DFT results

montroseite VO(OH) by r2SCAN+U => shortest O–H bond length 0.98 Å, shortest V–O bond length 1.91 Å